At the r²SCAN+U and PBEsol+U level, Zn₂CoTeO₆ (space group C2/c, No. 15) shows an electronic permittivity of 4.57, an ionic permittivity of 6.46, a refractive index of 2.14, a birefringence of 0.110, a reflectance below the gap of 0.131 and an electronic polarisability of 14.9 Å³ per formula unit.